Computed values

PdRb$_{2}$H$_{6}$ in No. 225 (+1.6% uniaxial strain along [110]) was studied in r2SCAN meta-GGA, where its computed smallest direct gap equals 3.842 eV.

MgH$_{2}$Se$_{2}$O$_{8}$ in No. 14 (at 300 K) was studied in r2SCAN meta-GGA, where its cubic forces at classical thermal displacements percent of harmonic equals 17.